Simulation summary

Pd6CuAg2 intermetallic (space group C2/m, #12)
functional: DFT-r2SCAN
energy above the convex hull: 16 meV atom⁻¹
E_coh: 3.85 eV/atom
DOS at the Fermi level: 0.96 per eV per atom
unrenormalised electronic heat capacity coefficient: 20.43 mJ/(mol K²)
density ρ: 11.24 g/cm³

AuSn4P2 (space group C2/m)
functional: r²SCAN+rVV10
energy above the convex hull: 63 meV atom⁻¹
E_coh: 3.56 eV/atom
DOS at the Fermi level: 0.28 per eV per atom
unrenormalised electronic heat capacity coefficient: 4.69 mJ/(mol K²)
density ρ: 7.12 g/cm³
energy of formation including the spin-orbit interaction: -0.021 eV/atom

ScInSn (space group Cmcm)
functional: DFT-r2SCAN
energy above the convex hull: 11 meV atom⁻¹
E_coh: 3.71 eV/atom
DOS at the Fermi level: 0.52 per eV per atom
unrenormalised electronic heat capacity coefficient: 3.69 mJ/(mol K²)
density ρ: 6.65 g/cm³
energy of formation including the spin-orbit interaction: -0.479 eV/atom

Ca6Bi3O (calcium bismuth oxide) (space group Cmc21, #36)
functional: r²SCAN+rVV10
energy above the convex hull: 160 meV atom⁻¹
E_coh: 3.73 eV/atom
DOS at the Fermi level: 0.31 per eV per atom
unrenormalised electronic heat capacity coefficient: 7.4 mJ/(mol K²)
density ρ: 4.45 g/cm³
energy of formation including the spin-orbit interaction: -1.335 eV/atom

Ho5NiSb2 (holmium nickel antimonide) (space group Pnma, #62)
functional: r²SCAN+rVV10
energy above the convex hull: 0.0 meV atom⁻¹
DOS at the Fermi level: 0.49 per eV per atom
unrenormalised electronic heat capacity coefficient: 9.20 mJ/(mol K²)
density ρ: 9.18 g/cm³
non-4f contribution to the total magnetic moment: 0.98 μB per formula unit
energy of formation including the spin-orbit interaction: -0.865 eV/atom

Sc2ZrAl (space group P4/mmm)
functional: DFT-r2SCAN
energy above the convex hull: 58 meV atom⁻¹
E_coh: 4.58 eV/atom
DOS at the Fermi level: 0.80 per eV per atom
unrenormalised electronic heat capacity coefficient: 7.52 mJ/(mol K²)
density ρ: 3.98 g/cm³

SrAu11Sn intermetallic (space group C2/m, #12)
functional: DFT-r2SCAN
energy above the convex hull: 35 meV atom⁻¹
E_coh: 3.49 eV/atom
DOS at the Fermi level: 0.27 per eV per atom
unrenormalised electronic heat capacity coefficient: 8.2 mJ/(mol K²)
density ρ: 15.27 g/cm³
energy of formation including the spin-orbit interaction: -0.205 eV/atom

Ta4Pd intermetallic (space group Fmmm, #69)
functional: DFT-r2SCAN
energy above the convex hull: 44 meV atom⁻¹
E_coh: 7.31 eV/atom
DOS at the Fermi level: 0.95 per eV per atom
unrenormalised electronic heat capacity coefficient: 11.25 mJ/(mol K²)
density ρ: 15.91 g/cm³
energy of formation including the spin-orbit interaction: -0.121 eV/atom

Ba2Pt6ZnSi (space group R-3m)
functional: DFT-r2SCAN
energy above the convex hull: 47 meV atom⁻¹
E_coh: 5.23 eV/atom
DOS at the Fermi level: 0.20 per eV per atom
unrenormalised electronic heat capacity coefficient: 4.7 mJ/(mol K²)
density ρ: 11.92 g/cm³
energy of formation including the spin-orbit interaction: -0.762 eV/atom

CaAuZn11 (space group C2/m)
functional: DFT-r2SCAN
energy above the convex hull: 52 meV atom⁻¹
E_coh: 1.85 eV/atom
DOS at the Fermi level: 0.34 per eV per atom
unrenormalised electronic heat capacity coefficient: 10.3 mJ/(mol K²)
density ρ: 7.76 g/cm³
energy of formation including the spin-orbit interaction: -0.188 eV/atom

YbPd2As2 (ytterbium palladium arsenide) (space group I4/mmm, #139)
functional: DFT-r2SCAN
energy above the convex hull: 33 meV atom⁻¹
E_coh: 4.01 eV/atom
DOS at the Fermi level: 0.48 per eV per atom
unrenormalised electronic heat capacity coefficient: 5.70 mJ/(mol K²)
density ρ: 9.57 g/cm³
energy of formation including the spin-orbit interaction: -0.816 eV/atom

Ir7Sn4B3 (space group P63/m)
functional: DFT-r2SCAN
energy above the convex hull: 0.0 meV atom⁻¹
E_coh: 6.12 eV/atom
DOS at the Fermi level: 0.39 per eV per atom
unrenormalised electronic heat capacity coefficient: 12.9 mJ/(mol K²)
density ρ: 14.53 g/cm³
energy of formation including the spin-orbit interaction: -0.278 eV/atom